Computed values

Formula; Space group; Theory; Result
tetragonal W2Ni; I4/mmm, No. 139; PET-OMat-S (machine-learned potential); "unit cell volume (Z = 2) 87.50 Å³; volume per atom 14.58 Å³"
orthorhombic SrTiNiAs2; F222, No. 22; MACE-MPA-0 (machine-learned potential); "unit cell volume 1236 Å³; number of atoms in the cell 60"
Ag2NiCu; P4/mmm; PET-OMat-S (machine-learned potential); "unit cell volume 57.71 Å³; number of atoms in the cell 4"
SrCaN12; F222; DFT (PBEsol); "unit cell volume 772.6 Å³; number of atoms in the cell 56"
CsNaAg2Se2; P-3m1; MS-PBEl; "unit cell volume 169.0 Å³; number of formula units Z 1"
orthorhombic In3GaPSb3; Pmm2, No. 25; DFT (PBE); "unit cell volume 257.7 Å³; number of formula units Z 1"
cubic MgHfPtPd; F-43m, No. 216; DFT (PBEsol); "unit cell volume (Z = 4) 267.1 Å³; volume per atom 16.70 Å³"
monoclinic ScZr4N4; C2/m, No. 12; DFT (r2SCAN); "unit cell volume 239.6 Å³; number of formula units Z 2; volume per atom 13.31 Å³"